Simulation summary

Crystal  Symmetry  System  Theory  Theoretical band gap [eV]
Hf2CoN  Cmcm  under uniaxial strain of -2.4% in the [010] direction, other dimensions fixed  HSEsol  0.0
PtGeS  Pca2_1  -  HSE  1.4